First-principles data

Ca5LaS6 (calcium lanthanum sulfide) (space group #12) by r2SCAN meta-GGA -> E above hull 40 meV atom⁻¹, cohesive energy 5.09 eV atom⁻¹, DOS at E_F 0.20 per eV per atom, unrenormalised electronic heat capacity coefficient 5.8 mJ/(mol K²), density 3.13 g/cm3
ScRh3Ga2 (space group P-3m1) by r2SCAN meta-GGA -> E above hull 3 meV atom⁻¹, cohesive energy 5.28 eV atom⁻¹, DOS at E_F 0.24 per eV per atom, unrenormalised electronic heat capacity coefficient 3.42 mJ/(mol K²), density 9.50 g/cm3
MgAg5 (space group P-62m) by r2SCAN meta-GGA -> E above hull 7 meV atom⁻¹, cohesive energy 2.76 eV atom⁻¹, DOS at E_F 0.27 per eV per atom, unrenormalised electronic heat capacity coefficient 3.84 mJ/(mol K²), density 8.96 g/cm3
intermetallic YZnAl4 (space group #63) by r2SCAN meta-GGA -> E above hull 95 meV atom⁻¹, cohesive energy 3.58 eV atom⁻¹, DOS at E_F 0.37 per eV per atom, unrenormalised electronic heat capacity coefficient 5.28 mJ/(mol K²), density 3.97 g/cm3
La6N5 (lanthanum nitride) (space group #12) by r2SCAN meta-GGA -> E above hull 0.0 meV atom⁻¹, cohesive energy 5.73 eV atom⁻¹, DOS at E_F 0.31 per eV per atom, unrenormalised electronic heat capacity coefficient 8.1 mJ/(mol K²), density 6.70 g/cm3
LaSb3 (space group Pm-3m) by r²SCAN+rVV10 -> E above hull 109 meV atom⁻¹, cohesive energy 3.83 eV atom⁻¹, DOS at E_F 0.56 per eV per atom, unrenormalised electronic heat capacity coefficient 5.24 mJ/(mol K²), density 7.51 g/cm3, formation energy with SOC -0.675 eV atom⁻¹
BaV2P2 (barium vanadium phosphide) (space group #139) by r2SCAN meta-GGA -> E above hull 25 meV atom⁻¹, cohesive energy 4.65 eV atom⁻¹, DOS at E_F 0.10 per eV per atom, unrenormalised electronic heat capacity coefficient 1.15 mJ/(mol K²), density 4.95 g/cm3
Ta2V3Ge (space group P63/mmc) by r2SCAN meta-GGA -> E above hull 18 meV atom⁻¹, cohesive energy 5.92 eV atom⁻¹, DOS at E_F 1.14 per eV per atom, unrenormalised electronic heat capacity coefficient 16.08 mJ/(mol K²), density 10.9 g/cm3, formation energy with SOC -0.290 eV atom⁻¹
intermetallic LiY2Ir (space group #225) by r2SCAN meta-GGA -> E above hull 0.0 meV atom⁻¹, cohesive energy 4.83 eV atom⁻¹, DOS at E_F 0.51 per eV per atom, unrenormalised electronic heat capacity coefficient 4.80 mJ/(mol K²), density 7.46 g/cm3, formation energy with SOC -0.587 eV atom⁻¹
intermetallic NbV4W (space group #216) by r2SCAN meta-GGA -> E above hull 0.0 meV atom⁻¹, cohesive energy 5.59 eV atom⁻¹, DOS at E_F 0.26 per eV per atom, unrenormalised electronic heat capacity coefficient 3.66 mJ/(mol K²), density 9.14 g/cm3, formation energy with SOC -0.075 eV atom⁻¹
LaCmPo6 (space group #38) by r²SCAN+rVV10 -> E above hull 2 meV atom⁻¹, cohesive energy 3.82 eV atom⁻¹, DOS at E_F 0.24 per eV per atom, unrenormalised electronic heat capacity coefficient 0.69 ×10⁻⁴ k_B/K per atom, density 9.82 g/cm3, total magnetization 0.00 μB per formula unit
intermetallic Ti7Mn2 (space group #12) by r2SCAN meta-GGA -> E above hull 7 meV atom⁻¹, cohesive energy 4.41 eV atom⁻¹, DOS at E_F 0.88 per eV per atom, unrenormalised electronic heat capacity coefficient 18.63 mJ/(mol K²), density 5.33 g/cm3
SrAg2Si2 (strontium silver silicide) (space group #129) by r2SCAN meta-GGA -> E above hull 144 meV atom⁻¹, cohesive energy 3.55 eV atom⁻¹, DOS at E_F 0.36 per eV per atom, unrenormalised electronic heat capacity coefficient 4.25 mJ/(mol K²), density 5.84 g/cm3 [experiment: SrAg2Si2 (ThCr2Si2 type, I4/mmm): density = 5.94 g/cm³ (X-ray density, X-ray diffraction)]
HfTiNb2C4 (hafnium titanium niobium carbide) (space group #10) by r2SCAN meta-GGA -> E above hull 20 meV atom⁻¹, cohesive energy 7.64 eV atom⁻¹, DOS at E_F 0.31 per eV per atom, unrenormalised electronic heat capacity coefficient 5.76 mJ/(mol K²), density 8.46 g/cm3, formation energy with SOC -0.844 eV atom⁻¹
intermetallic NbWPt6 (space group #187) by r2SCAN meta-GGA -> E above hull 46 meV atom⁻¹, cohesive energy 6.53 eV atom⁻¹, DOS at E_F 0.35 per eV per atom, unrenormalised electronic heat capacity coefficient 6.64 mJ/(mol K²), density 19.43 g/cm3, formation energy with SOC -0.447 eV atom⁻¹
intermetallic Mg6AgIn2 (space group #189) by r2SCAN meta-GGA -> E above hull 0.0 meV atom⁻¹, cohesive energy 2.14 eV atom⁻¹, DOS at E_F 0.35 per eV per atom, unrenormalised electronic heat capacity coefficient 7.38 mJ/(mol K²), density 4.13 g/cm3